Computed values

MgPdF6(01-12) on rhombohedral Al2O3(01-12) / r2SCAN+rVV10 with HSE06 band edges / valence band offset ΔE_v (positive if lower in the substrate): -0.868 eV / conduction band offset ΔE_c (positive if lower in the substrate): -4.83 eV
tetragonal La4 Se5 Y1 [I4/m, #87] / r2SCAN+rVV10 / incompressibility: 78 GPa
hexagonal Ga3 Ru1 Sr2 [P6_3/mmc, #194] / r2SCAN / mean Bader basin volume V_Bader of Sr: 18.9 Å3 / mean Bader basin volume V_Bader of Ru: 24.4 Å3 / mean Bader basin volume V_Bader of Ga: 22.5 Å3
triclinic Al12 Fe7 [P-1, #2] / r2SCAN+DMFT at 600 K with a fixed double counting / smaller of the magnetic-ion shares of the valence and conduction band edge states in DMFT, taken as 0 when no gap exists or a wide band sets it: 0.00 %
LaAgZn [Imm2] / r2SCAN / ratio of absorption cross-section to particle volume for a small sphere suspended in water at wavelengths of 400 to 700 nm: 27 μm²/μm³ / ratio of absorption cross-section to particle volume for a small sphere suspended in water at wavelengths of 700 to 1350 nm: 4.6 μm²/μm³
Ti3NiRhIrGa3 [P-6] / r2SCAN / electric field gradient (EFG) V_zz at titanium nuclei: 2.62 ×10²¹ V/m² / Ti quadrupolar asymmetry parameter η_Q: 0.52 / Ti quadrupolar coupling magnitude: 15.6 MHz / maximum titanium nuclear quadrupole resonance (NQR) frequency: 3.26 MHz / electric field gradient (EFG) V_zz at nickel nuclei: 1.34 ×10²¹ V/m² / Ni quadrupolar asymmetry parameter η_Q: 0.00
rhombohedral Dy3 Na4 Pu1 S8 [R-3m, #166] / r2SCAN / local magnetic moment on Pu excluding 4f moments: 4.71 μB
rhombohedral Cd4 S3 Se1 [R3m, #160] / HSE06 / calculated bandgap energy: 1.68 eV
bulk 2H-tungsten disulphide, migration of the N_S–Vac_S pair, -1 charge state / HSE06 / E_m in the (0 0 1) plane: 3.29 eV / highest saddle-point energy for solute jumps: 3.29 eV
Cs2SeOF4 [Cmcm] / HSE06 / calculated smallest direct band-gap energy E_g,dir: 6.77 eV / calculated energy gap including spin-orbit interaction: 6.69 eV
amorphous SiO2, interstitial Ca / HSE06 (remark: this method missed its lab check; a learned potential made the glass; HSE06 spreads holes too much in silica) / σ of the vertical level E − E_V over sites, q = +2 → +1: 0.12 eV / σ of the vertical level E − E_V over sites, q = +1 → +2: 1.70 eV / σ of the vertical level E − E_V over sites, q = +1 → 0: 0.65 eV / σ of the vertical level E − E_V over sites, q = 0 → +1: 0.30 eV
SrHCl(001) on Cu2ZnSiTe4(001) / r2SCAN+rVV10 with HSE06 band edges / valence band offset ΔE_v (positive if lower in the substrate): -2.54 eV / conduction band offset ΔE_c (positive if lower in the substrate): 1.62 eV